Computed values

β-BaZr(PO$_4$)$_2$, conduction electrons / r2SCAN + SOC / thermopower at 900 K for a doping level of 1e+18 cm⁻³ -653 μV K⁻¹ / thermopower at 900 K for a doping level of 1e+19 cm⁻³ -455 μV K⁻¹ / thermopower at 900 K for a doping level of 1e+20 cm⁻³ -262 μV K⁻¹ / thermopower at 900 K for a doping level of 1e+21 cm⁻³ -107 μV K⁻¹
PbCdF4 (P4/mmm), at 10 GPa / r2SCAN / m$_h$* (harmonic average over directions) 2.170 m_0
Ag$_2$CdP$_2$S$_6$ (C2/c, monoclinic) / r2SCAN+rVV10 / interlayer d-spacing of the bulk 6.63 Å / shortest interlayer contact 3.34 Å
melt-quenched amorphous MoSi (atomic ratio Mo:Si = 51:49) / r2SCAN (remark: a learned potential made the glass) / harmonic specific heat at 500 K 0.379 kJ/(kg K) / harmonic specific heat at 600 K 0.384 kJ/(kg K)
CsCo$_2$InCl$_8$ (R$\bar{3}$, rhombohedral) / r2SCAN+U+rVV10 / d$_{NN}$(Co–Cl) 2.20 Å / d$_{NN}$(In–Cl) 2.53 Å / d$_{NN}$(Cs–Cl) 3.65 Å
KGaPH (P3m1), at 300 K / r2SCAN / size of cubic forces relative to harmonic forces in per cent for classical thermal motion 21 / percentage contribution of four-phonon processes to the scattering of heat-carrying phonons 12 / percent of lattice heat conduction due to interband phonon tunneling 2
ordered Mg$_{0.5}$Zn$_{0.5}$GeO$_3$ (C2/c, monoclinic), T = 600 K / r2SCAN / frequency below which phonons contribute 50% of κ$_L$ in 100 nm grains 75 1/cm / frequency below which phonons contribute 90% of κ$_L$ in 100 nm grains 307 1/cm
CrMnAs (P4/nmm, tetragonal) / HSE06 / computed energy gap 0.0 eV
SrTiO3 (R-3c), La on Sr's site, in the growth that favours it most / r2SCAN with HSE06 band edges (remark: By its imaginary polar vibration the perfect crystal would distort at 0 K, and these numbers are for the undistorted form) / defect formation energy of the +1 charge state for E$_F$ at the valence band edge -3.27 eV / defect formation energy of the 0 charge state for E$_F$ at the valence band edge 0.14 eV
Nb2CH (P3m1) / PBEsol / line resistivity at 8 nm linewidth and 300 K (square cross-section) 23.8 μΩ·cm
rutile-type chromium dioxide / r2SCAN+U / magnetisation μ$_{0M}$ 0.82 T / spin polarization of the density of states at the Fermi level 100 % [lab value: saturation magnetisation = 0.647 T (rutile, 293 K)]
Ga$_2$ZrI$_6$ (R$\bar{3}$, rhombohedral) / r2SCAN+rVV10 / electron density-of-states effective mass 11 m_0 / N$_C$ (300 K) 8.9e+20 per cm³ / energy of the next conduction band above the lowest one 0.00 eV / hole effective mass 0.52 m_0 / effective hole mass for density of states calculations 0.68 m_0 / effective density of states for holes at T = 300 K 1.4e+19 per cm³
molybdenum dinitride (P6$_3$/mmc, hexagonal), uniaxial [11$\bar{2}$0] strain of -2.4% / DD-RSH-CAM / computed E$_g$ (direct) 1.579 eV
YIrW$_3$O$_{12}$ (R$\bar{3}$, rhombohedral) / r2SCAN / mass density 5.09 g/cm^3 / E$_{hull}$ (compound itself excluded from the hull) 73 meV/atom / atomization energy per atom 6.37 eV/atom
rhombohedral barium titanium oxide, Ru replacing Ba / r2SCAN with HSE06 band edges (remark: further charges may be stable) / unpaired electron count at charge +4 0.00 / unpaired electron count at charge +2 2 / unpaired electron count at charge +1 1 / unpaired electron count at charge 0 0.00 / unpaired electron count at charge -1 1 / unpaired electron count at charge -2 0.00
Sc$_3$MgRu$_2$ (P4/mmm, tetragonal), (100) slab, a half layer of Sc termination above MgRu$_2$ / r2SCAN / work function φ 3.2 eV